Computed values

formula, symmetry, functional, result
cubic perovskite CaTiO3, -, B3LYP, unit-cell volume 58.00 Å³; number of atoms in the cell 5; volume per atom 11.60 Å³
Na2 Se3 Zn2, C2/c, r²SCAN, cell volume V 1302 Å³; number of formula units Z 8; volume per atom 23.25 Å³
Cr7 Sn1, Pm-3, LDA, unit-cell volume (8 atoms) 96.84 Å³
Mg1 Mo1 O4, Pna21, r2SCAN+U, unit cell volume (Z = 12) 1161 Å³